First-principles data

Formula, Symmetry, Method, Remark, Result
monoclinic In2Zn3F8, "C2/m, monoclinic", r2SCAN+rVV10, -, magnetic moment per formula unit 0.00 μB
rhombohedral RuFeBa3O8, "R3m, rhombohedral", MS0, another spin order may be lower, total magnetic moment 2.00 μB per formula unit
Dy3Mg6Ge5, R-3m, r2SCAN meta-GGA, 4f moments left out, net magnetic moment 0.00 μB per formula unit
tetragonal AuCoNb2, "P4/mmm, tetragonal", r2SCAN meta-GGA, -, total magnetic moment per formula unit 0.00 μB
hexagonal Al3Hf5C, "P6_3/mcm, hexagonal", r2SCAN+rVV10, -, net moment per formula unit 0.00 μB
tetragonal Pb13Pd4Ca3, "P4_2/mmc, tetragonal", r2SCAN meta-GGA, -, magnetic moment 0.00 μB per formula unit
tetragonal AlTi2ZrSi, "I4/mmm, tetragonal", r2SCAN meta-GGA, -, net magnetic moment 0.00 μB per formula unit
Co2PtNiCu4, P3m1, HISS, another spin order may be lower, net magnetic moment 4.88 μB/formula unit
orthorhombic OsNiW2B2, "Pmn2_1, orthorhombic", r2SCAN meta-GGA, -, total magnetic moment per formula unit 0.00 Bohr magnetons
cubic RhFeTi2, "Fm-3m, cubic", DFT (PBEsol), -, total spin moment 0.55 μB/formula unit
Ca3Ni6Sb4As2, Immm, r2SCAN meta-GGA, -, net moment per formula unit 0.00 μB
TaReO2(PO4)2, P-1, r2SCAN meta-GGA, -, net magnetic moment 0.00 μB per formula unit
triclinic Al2Cu7O10, "P-1, triclinic", r2SCAN+U+rVV10, -, magnetic moment 0.00 μB/formula unit
rhombohedral Sc2Gd2Ba3O9, "R32, rhombohedral", DFT (PBE), -, total spin moment 0.00 μB/formula unit
monoclinic Pu2CrNa3Se6, "C2/m, monoclinic", r2SCAN meta-GGA, -, total magnetic moment 13.00 μB per formula unit
tetragonal SbB4As3O16, "I-4, tetragonal", r2SCAN meta-GGA, -, total magnetic moment 0.00 μB per formula unit